Within r²SCAN+rVV10 with HSE06 band edges, Fm-3m SnTe(110) on I4/mmm Pr2O2Te(103) (remark: 4f levels left out) is found to have a valence band offset of SnTe with respect to Pr2O2Te of 0.921 eV and a conduction band offset of SnTe with respect to Pr2O2Te of -1.07 eV.

Within r²SCAN+rVV10 with HSE06 band edges, P21/c LaVO4(001) on Pnma CaH2(100) is found to have a valence band offset of LaVO4 with respect to CaH2 of -2.58 eV and a conduction band offset of LaVO4 with respect to CaH2 of -1.59 eV.